Calculated properties

formula  symmetry  case  method  remark  result
Nb5Ti5Sb6  Amm2, no. 38  -  r2SCAN meta-GGA  -  n(Sb 5p) per atom summed over filled states 3.6; occupied Sb 5p band centre relative to EF -4.29 eV
InMg3La4  R-3m, no. 166  -  r2SCAN meta-GGA  -  real part ε1 of the complex permittivity for 633 nm light -4.2; Im(ε) at 633 nm 20
CuNb6AsP  P-6, no. 174  under biaxial strain of -1.2% in the (0001) plane  PBEsol+DMFT  -  largest lasting magnetic moment of any d shell in the paramagnetic regime 0.160 μB; largest instantaneous d-electron local moment 1.746 μB; mass enhancement m*/m 1.115
Ga2CuIr2FeTi2  P-4m2, no. 115  -  GGA-PBEsol  -  frequency of the lowest Γ-point optical mode (negative values denote imaginary frequencies) 87.31 cm-1
Ti2ZrSr3O9  C2/m, no. 12  -  r2SCAN meta-GGA  -  electron effective mass along a 0.52 mₑ; electron effective mass along the b axis 0.54 mₑ
Cs4CuSb2Cl12  C2/m  -  r2SCAN+rVV10 shifted to the HSE06 gap  -  calculated absorption edge offset above Eg 0.06 eV; direct absorption onset at α = 10 μm⁻¹ 1.53 eV; α_dir(589 nm) 16 per μm; ideal solar cell efficiency for a 0.5 μm thick absorber with direct absorption only 29.9 %
AlSr2AsO6  P63mc, no. 186  -  r2SCAN meta-GGA  -  calculated band-gap energy 3.39 eV
GaPtNi  Pnma, no. 62  -  r2SCAN meta-GGA  metallic, and in good metals electrons carry most of the heat  B/G 4.27; speed of longitudinal sound waves 4.43 km s⁻¹; transverse speed of sound 1.87 km s⁻¹; Debye sound velocity vD 2.12 km s⁻¹; θD 267 K; κL,min 0.81 W m-1 K-1